* orthorhombic CaTiO3 (space group Pnma), N on O's site, site 8d at 0.21 0.54 0.71, in the growth that favours it most: r2SCAN with HSE06 band edges (remark: further charges may be stable; By its imaginary polar vibration the perfect crystal would distort at 0 K, and these numbers are for the undistorted form) formation energy with Fermi level in mid gap 2.10 eV
* K3FrBr4 (space group Cmmm, #65): TM computed smallest direct gap 4.032 eV
* SnScY2C (space group P4/mmm, #123): r²SCAN reflectance (450 nm) 43 %, reflectance (550 nm) 44 %, reflectance (633 nm) 46 %, reflectance (650 nm) 46 %
* ScMn6Al6 (space group Imm2): r²SCAN log moment slope with log volume 1.12, hydrostatic bulk modulus 90.9 GPa